{"compound": "orthorhombic SrCaSi", "space_group": "Pnma", "system": "(010) face", "method": "r²SCAN+rVV10", "depth of the valence band maximum below the vacuum level in semilocal DFT [eV]": 3.17, "E_vac − E_CBM (semilocal DFT) [eV]": 2.52}
{"compound": "monoclinic BaTe3O9", "space_group": "P21/m", "system": "(101) face, atoms: as cut", "method": "r2SCAN", "depth of the valence band maximum below the vacuum level in semilocal DFT [eV]": 2.70, "E_vac − E_CBM (semilocal DFT) [eV]": 0.17}